Sc4Bi3 in No. 220
functional: r2SCAN+rVV10
quadrupole coupling size (Bi): 72.9 MHz
highest NQR line (Bi): 12.1 MHz

Rb2HgGa2Cl6 in No. 2
functional: r2SCAN+rVV10
quadrupole coupling size (Ga): 42.8 MHz
highest NQR line (Ga): 21.6 MHz

MgZr2Pd2 in No. 127
functional: DFT-r2SCAN
quadrupole coupling size (Zr): 23.0 MHz
highest NQR line (Zr): 6.83 MHz
field gradient Vzz (Pd): 10.1 ×10²¹ V/m²
field gradient's asymmetry (Pd): 0.05
quadrupole coupling size (Pd): 161 MHz
highest NQR line (Pd): 48.4 MHz

C4H14Br2N2NiO6 in No. 14
functional: r2SCAN+U+rVV10
quadrupole coupling size (Ni): 7.64 MHz
highest NQR line (Ni): 4.04 MHz
field gradient Vzz (Br): -4.86 ×10²¹ V/m²
field gradient's asymmetry (Br): 0.96
quadrupole coupling size (Br): 36.3 MHz
highest NQR line (Br): 20.8 MHz

NaTi2N3 in No. 63
functional: DFT-r2SCAN
quadrupole coupling size (Ti): 15.7 MHz
highest NQR line (Ti): 3.32 MHz

CdGa2Br2Cl2 in No. 12
functional: r2SCAN+rVV10
quadrupole coupling size (Cl): 10.8 MHz
highest NQR line (Cl): 5.44 MHz

Sr3PdCu in P21/m
functional: DFT-r2SCAN
quadrupole coupling size (Cu): 19.0 MHz
highest NQR line (Cu): 9.62 MHz

Ba2Mn2OSe2F2 in No. 139
functional: DFT-r2SCAN
quadrupole coupling size (Mn): 54.2 MHz
highest NQR line (Mn): 16.2 MHz
field gradient Vzz (O): -4.64 ×10²¹ V/m²
field gradient's asymmetry (O): 0.00
quadrupole coupling size (O): 2.88 MHz
highest NQR line (O): 0.863 MHz

AgCdGaTe3 in No. 8
functional: r2SCAN+rVV10
quadrupole coupling size (Ga): 18.1 MHz
highest NQR line (Ga): 9.24 MHz

TaPdTe5 in Cmcm
functional: r2SCAN+rVV10
quadrupole coupling size (Ta): 602 MHz
highest NQR line (Ta): 126 MHz

La2MgNi4Sn3 in No. 115
functional: DFT-r2SCAN
quadrupole coupling size (Mg): 5.50 MHz
highest NQR line (Mg): 1.65 MHz

freieslebenite (AgPbSbS3)
functional: DFT-r2SCAN
quadrupole coupling size (Sb): 337 MHz
highest NQR line (Sb): 99.3 MHz

Ra3EuTa2O9 in No. 164
functional: DFT-r2SCAN
quadrupole coupling size (Ta): 360 MHz
highest NQR line (Ta): 77.2 MHz

C26H24MnN6O2S2 in P-1
functional: r2SCAN+rVV10
quadrupole coupling size (O): 11.2 MHz
highest NQR line (O): 3.32 MHz
field gradient Vzz (S): 20.7 ×10²¹ V/m²
field gradient's asymmetry (S): 0.12
quadrupole coupling size (S): 34.7 MHz
highest NQR line (S): 17.4 MHz

Re2SbO6 in No. 15
functional: DFT-r2SCAN
quadrupole coupling size (Sb): 448 MHz
highest NQR line (Sb): 133 MHz

EuRuRhGe2 in No. 119
functional: DFT-r2SCAN
quadrupole coupling size (Ge): 34.6 MHz
highest NQR line (Ge): 5.62 MHz

KGa(SeO3)2 in Pnma
functional: DFT-r2SCAN
quadrupole coupling size (Ga): 5.81 MHz
highest NQR line (Ga): 2.97 MHz

KCoCrSe3 in P21/m
functional: DFT-r2SCAN
quadrupole coupling size (Co): 14.0 MHz
highest NQR line (Co): 2.76 MHz
field gradient Vzz (Cr): 1.61 ×10²¹ V/m²
field gradient's asymmetry (Cr): 0.19
quadrupole coupling size (Cr): 5.86 MHz
highest NQR line (Cr): 2.95 MHz

C13H24N2O in P2/c
functional: r2SCAN+rVV10
quadrupole coupling size (N): 4.63 MHz
highest NQR line (N): 3.75 MHz

BaCaGa2Si2 in No. 194
functional: DFT-r2SCAN
quadrupole coupling size (Ca): 1.06 MHz
highest NQR line (Ca): 0.226 MHz
field gradient Vzz (Ga): 3.30 ×10²¹ V/m²
field gradient's asymmetry (Ga): 0.00
quadrupole coupling size (Ga): 13.6 MHz
highest NQR line (Ga): 6.82 MHz

Ca3MgAl in No. 221
functional: DFT-r2SCAN
quadrupole coupling size (Al): 11.1 MHz
highest NQR line (Al): 3.33 MHz

MgCu2Ga4 in No. 12
functional: DFT-r2SCAN
quadrupole coupling size (Cu): 9.66 MHz
highest NQR line (Cu): 5.10 MHz
field gradient Vzz (Ga): 2.63 ×10²¹ V/m²
field gradient's asymmetry (Ga): 0.41
quadrupole coupling size (Ga): 10.9 MHz
highest NQR line (Ga): 5.59 MHz

Sc3CoCu2 in No. 65
functional: DFT-r2SCAN
quadrupole coupling size (Cu): 3.32 MHz
highest NQR line (Cu): 1.75 MHz

Li2Mg2US6 in No. 12
functional: DFT-r2SCAN
quadrupole coupling size (Mg): 2.03 MHz
highest NQR line (Mg): 0.607 MHz
field gradient Vzz (U): 1.70 ×10²¹ V/m²
field gradient's asymmetry (U): 0.73